According to r2SCAN+rVV10, BrH4La2 (R-3m) has a unit cell volume (hexagonal axes) of 334.1 Å³ and a number of formula units Z of 3.

At the SevenNet-l3i5 (machine-learned potential) level, ordered Si0.5Sn0.5 (P6_3mc) shows a volume of the unit cell of 112.9 Å³ and a number of atoms in the cell of 4.